crystal  symmetry  functional  remark  result
VFe₅Al₄  P4/mmm  PBEsol  -  unit-cell volume (10 atoms) 114.3 Å³; volume per atom 11.43 Å³
Co₃Pd₃In₂Sb₂  Pmm2  PET-OMat-S (machine-learned potential)  -  unit-cell volume 176.3 Å³; number of atoms in the cell 10
Ti4VN4  I4/m  r2SCAN  -  unit-cell volume (Z = 2) 185.4 Å³; volume per atom 10.30 Å³
LaRu₂GaGe  I4mm  PBEsol  -  unit-cell volume (10 atoms) 183.4 Å³; volume per atom 18.34 Å³
FeCo4Pd5PtCu  Pm  HSE06  doubtful: the cell isn't fully relaxed  unit-cell volume 168.7 Å³; number of atoms in the cell 12; volume per atom 14.06 Å³
Mg₄ReN₅  I4  r2SCAN  -  unit-cell volume (20 atoms) 204.6 Å³
La₃AuN₃  P4/mmm  vdW-DF-C09  -  unit-cell volume (Z = 1) 126.7 Å³; volume per atom 18.10 Å³
beryllonite (NaBePO₄)  -  HSE06+D3  -  unit-cell volume 871.1 Å³; number of formula units Z 12
cubic BaCl₂  Fm3̄m  PBE  -  unit-cell volume (12 atoms) 403.1 Å³
ScTa₂C₃  P3̄m1  r2SCAN  -  unit-cell volume 68.94 Å³; number of atoms in the cell 6
GeSb₂Se₄  R3̄m  r2SCAN+rVV10  -  unit-cell volume (hexagonal axes, 21 atoms) 539.4 Å³
PtAu  Pm-3m  PET-OMat-S (machine-learned potential)  -  unit-cell volume (2 atoms) 33.70 Å³
Ba₂PtCuZn₆  R3̄m  r2SCAN  -  unit-cell volume (hexagonal axes) 654.2 Å³; number of atoms in the cell 30; volume per atom 21.81 Å³
orthorhombic Ag₂SO₄  -  r2SCAN  -  unit-cell volume (Z = 8) 766.1 Å³
ZrVC  P21/m  HSE06  -  unit-cell volume 84.68 Å³; number of atoms in the cell 6
ScAlP₂  P4/mmm  PBEsol  -  unit-cell volume (4 atoms) 69.23 Å³; volume per atom 17.31 Å³
Mg₂Ni₃Si Laves phase  -  r2SCAN  -  unit-cell volume (hexagonal axes, Z = 3) 232.4 Å³
Ga2S2Te  Cc  r2SCAN  -  unit-cell volume (Z = 4) 521.6 Å³; volume per atom 26.08 Å³
Au₂PdSn  P4/mmm  r2SCAN  -  unit-cell volume (4 atoms) 71.32 Å³; volume per atom 17.83 Å³
ScSiTe₃  P2₁/m  r2SCAN+rVV10  -  unit-cell volume (Z = 2) 288.9 Å³
Rb2ReH9  P-62m  r2SCAN  -  unit-cell volume (Z = 3) 490.0 Å³
MnPdNi₄  P4mm  PBEsol  -  unit-cell volume (Z = 1) 69.54 Å³; volume per atom 11.59 Å³
ZrSiC₂  R3m  PET-OMAD-S (machine-learned potential)  -  unit-cell volume (hexagonal axes) 158.6 Å³; number of formula units Z 3
Cr₂TiNbN₄  Cm  PBEsol  -  unit-cell volume (Z = 2) 147.1 Å³; volume per atom 9.192 Å³
LaTh3N4  Cmmm  r2SCAN  -  unit-cell volume 281.0 Å³; number of atoms in the cell 16
LiLuGeO4  Cmcm  r2SCAN  -  unit-cell volume (28 atoms) 335.7 Å³
Ru₂NiPtO₈  Immm  PET-OMat-S (machine-learned potential)  -  unit-cell volume (Z = 2) 258.3 Å³
InAl7P8  R3m  PBE+D3  -  unit-cell volume (hexagonal axes) 1029 Å³; number of formula units Z 3
BaAuSi  Immm  r2SCAN  -  unit-cell volume (Z = 4) 331.2 Å³; volume per atom 27.60 Å³
Ag₂Pd₃Zn  P4/mmm  HSE06  -  unit-cell volume 93.57 Å³; number of atoms in the cell 6; volume per atom 15.60 Å³
WSiC2  P3m1  PET-OMAD-S (machine-learned potential)  -  unit-cell volume (Z = 1) 46.06 Å³; volume per atom 11.52 Å³
PdP₂  C2/c  r2SCAN  -  unit-cell volume (12 atoms) 202.6 Å³